Compound & Space group & Case & Functional & Result \\
\hline
Sr4IrZn3 & #25 & - & r2SCAN & G 14.6 GPa; modulus of elasticity in tension 37.9 GPa; Poisson's coefficient ν 0.30; theoretical density 5.19 g/cm^3; B 30.6 GPa; elastic anisotropy (universal index) 1.2 \\
MgCrBO4 & Pnma & at 600 K & r2SCAN+U & force from third-order IFCs as % of that from second-order IFCs at classical thermal displacements 17; 100 × τ_4ph⁻¹/τ_total⁻¹ for heat-carrying modes 5; wave-like tunneling share of κ_L in percent 7 \\
(010) ScHg2Sn surface & #63 & - & r2SCAN+rVV10 & work function Φ 4.33 eV \\
Fe2NbV3(PO4)6 & #1 & - & r2SCAN+U & distance to the convex hull 24 meV per atom; theoretical density 3.45 g/cm^3 \\